Simulation summary

1. Pd7InAs2 (space group #139): linear response in r2SCAN electron-phonon coupling λ in r2SCAN, with any correction for spin-orbit coupling 0.35